1. pavonite (AgBi3S5), conduction-band electrons: r²SCAN with spin–orbit coupling (remark: The undoped crystal's own electrons and holes change the coefficient by 10 μV/K or more up to 10¹⁹ per cm³ at 600 K and up to 10¹⁹ at 900 K, and the second set's often at heavier doping and lower temperature too. Those values hang on the gap, and on giving electrons and holes the same relaxation time. r2SCAN usually makes a gap too narrow) maximum power factor divided by relaxation time at 300 K 4.1 ×10¹⁰ W/(m K² s), maximum power factor divided by relaxation time at 600 K 10 ×10¹⁰ W/(m K² s), maximum power factor divided by relaxation time at 900 K 15 ×10¹⁰ W/(m K² s)
2. HfTiMo14 (Cmmm, no. 65): r2SCAN PDOS(E_F) of hafnium 5d orbitals per eV per atom of Hf 0.27, PDOS(E_F) of titanium 3d orbitals per eV per atom of Ti 0.40, PDOS(E_F) of molybdenum 4d orbitals per eV per atom of Mo 0.41
3. Pd5PbP (P4/mmm, no. 123): r2SCAN electronic DOS at the Fermi energy 0.37 per eV per atom
4. YBiSe3 (P21/m, no. 11): r²SCAN+rVV10 mean Y on-site force constant 120 N/m, mean Bi on-site force constant 95 N/m, mean Se on-site force constant 85 N/m